{"compound": "Zr4SnC2Se", "space_group": "P-6m2", "method": "r²SCAN", "unit cell volume (8 atoms) [Å³]": 138.6}